B2 CdLa was studied in r2SCAN, where its ΔE_hull equals 0.0 meV/atom, its cohesive energy Ec equals 2.87 eV per atom, its DOS at the Fermi level equals 0.99 per eV per atom, its bare electronic specific heat coefficient γ equals 4.64 mJ/(mol K²) and its ρ equals 6.88 g/cc.
In4Pt3RhSr2 (P-4m2, #115) was studied in r2SCAN, where its ΔE_hull equals 29 meV/atom, its cohesive energy Ec equals 4.31 eV per atom, its DOS at the Fermi level equals 0.41 per eV per atom, its bare electronic specific heat coefficient γ equals 9.6 mJ/(mol K²), its ρ equals 9.57 g/cc and its formation energy per atom including spin-orbit coupling equals -0.725 eV per atom.
Co2Cu2NiPt3 (P-1, #2) was studied in PBEsol+DMFT, where its electronic specific-heat coefficient γ equals 162.64 mJ/(mol K²).
Within PBEsol, Al2Cu3O6Sc (C2/m, #12) is found to have an average high-frequency dielectric constant of 5.905, a mean linear expansion coefficient α at 300 K of 5.298 ×10⁻⁶ K⁻¹, an average Grüneisen parameter at 300 K of 0.892, a constant-pressure heat capacity at 300 K of 223.1 J/(mol K), a S(298.15 K) of 223.7 J/(mol K) and a directionally averaged long-wavelength refractive index of 2.430.